First-principles data

1. Ag₂CrS₂F (P-3m1): DFT-r2SCAN VB1–VB2 splitting in the spin channel of the VBM 0.00 eV